crystalline AlTa on amorphous Al2O3 with 4.5 O/nm² between them; r2SCAN meta-GGA (remark: a learned potential made the glass; this method failed its lab check); Φm,eff 3.694 eV
film of crystalline NbTaC2 on a-HfO2; r2SCAN meta-GGA (remark: a learned potential made the glass; this method failed its lab check); Φm,eff 4.121 eV
film of crystalline Ta3Zr on a-ZrO2, with 2 interfacial O atoms per nm²; r2SCAN meta-GGA (remark: a learned potential made the glass; this method failed its lab check); Φm,eff 3.807 eV
Co3Sc on amorphous HfO2; r2SCAN meta-GGA (remark: a learned potential made the glass; this method failed a lab check: effective work function on HfO₂); Φm,eff 3.68 eV
film of largely disordered Be3Ir on a-HfO2, with 7 interfacial O atoms per nm²; r2SCAN meta-GGA (remark: a learned potential made the glass; this method failed its lab check); Φm,eff 3.659 eV
film of Tc3Os on a-Al2O3; r2SCAN meta-GGA (remark: a learned potential made the glass; this method failed a lab check: effective work function on HfO₂); Φm,eff 4.150 eV
film of Pt3W on a-HfO2; r2SCAN meta-GGA (remark: a learned potential made the glass; this method failed a lab check: effective work function on HfO₂); Φm,eff 4.610 eV
largely disordered CrZr on amorphous ZrO2 with 7 O/nm² between them; r2SCAN meta-GGA (remark: a learned potential made the glass; this method failed its lab check); Φm,eff 3.426 eV
film of AlBe on a-HfO2; r2SCAN meta-GGA (remark: a learned potential made the glass; this method failed a lab check: effective work function on HfO₂); Φm,eff 3.528 eV
film of Ru on a-SiO2; r2SCAN meta-GGA (remark: a learned potential made the glass); Φm,eff 4.409 eV; vacuum work function of the separated metal slab 4.593 eV; W_sep (unrelaxed) 0.842 J m⁻²